Calculated properties

Compound; Symmetry; Theory; CIE L*; CIELAB a* (+ red, − green); b*; CIELAB chroma C*
hexagonal Sc2MnFe3; P63/mmc, hexagonal; r²SCAN; 79; 1; 0.00; 1
monoclinic TiAu6In2; C2/m, monoclinic; r²SCAN; 84; -1; 5; 5